First-principles data

## Zn4AsNI2 (I-4)
r²SCAN shifted to the HSE06 gap results
refractive index perpendicular to the c axis at 589 nm: 2.75
refractive index along the c axis at 589 nm: 2.61

## SrCaSn (P4/nmm)
r²SCAN shifted to the HSE06 gap results
refractive index perpendicular to the c axis at 589 nm: 3.53
refractive index along the c axis at 589 nm: 4.74